DFT results

[r²SCAN] monoclinic Nd2PdPtO5 in Pm, No. 6: volume of the conventional unit cell (Z = 2) = 244.1 Å³, volume per atom = 13.56 Å³
[rev-vdW-DF2] trigonal Ti3Se5Te in P31m, No. 157: volume of the conventional unit cell (Z = 1) = 201.7 Å³, volume per atom = 22.41 Å³
[GGA-PBEsol] tetragonal TiCu4Al3 in P4/mmm, No. 123: volume of the conventional unit cell (Z = 1) = 104.8 Å³
[r²SCAN] triclinic Sc2GeS5 in P-1, No. 2: volume of the conventional unit cell = 696.3 Å³, number of atoms in the cell = 32
[GGA-PBEsol] orthorhombic Hf3Zr2TiAg6 in Cmm2, No. 35: volume of the conventional unit cell (Z = 2) = 447.1 Å³
[LAK] cubic magnesium silicide in Fm-3m, No. 225: volume of the conventional unit cell (12 atoms) = 251.8 Å³, volume per atom = 20.98 Å³
[bond-order (force field)] rhombohedral CdZnTe2 in R3m, No. 160: volume of the conventional unit cell (hexagonal axes) = 368.0 Å³, number of formula units Z = 3
[GGA-PBEsol] SnReO5 in Amm2: volume of the conventional unit cell = 194.6 Å³, number of atoms in the cell = 14